Computed values

Lu2CdZn in Fm-3m by r²SCAN → unit cell volume 360.5 Å³, number of formula units Z 4, volume per atom 22.53 Å³
Ge4SSe2Te in Pm by optB88-vdW → unit-cell volume 207.6 Å³, number of atoms in the cell 8, volume per atom 25.96 Å³
Ca4PdPt3In2 in P1 by PBEsol → cell volume 221.5 Å³, number of formula units Z 1
rhombohedral ordered In0.5Al0.5P0.5Sb0.5 in R3m, rhombohedral by PET-OMat-S (machine-learned potential) → volume of the conventional unit cell (hexagonal axes) 338.5 Å³, number of atoms in the cell 12, volume per atom 28.21 Å³
PbSiGe10 in P1 by SCAN → unit cell volume 260.6 Å³, number of atoms in the cell 12
rhombohedral Pt3RhAl4 in R3, rhombohedral by LDA → cell volume (hexagonal axes) 336.5 Å³, number of formula units Z 3, volume per atom 14.02 Å³
orthorhombic BaZn2Si in Cmcm, orthorhombic by PET-OMat-S (machine-learned potential) → unit cell volume 377.0 Å³, number of formula units Z 4
CuBr in Fm-3m by PBEsol → unit-cell volume (8 atoms) 146.0 Å³